Computed values

When cubic VCr$_{3}$Ru$_{4}$ intermetallic in Im-3m, cubic is calculated with PBEsol+SOC (remark: doubtful: the cell and its end members may not have kept one structure), the formation energy referenced to the Pm-3m phases of VRu and CrRu is -15.19 meV atom⁻¹.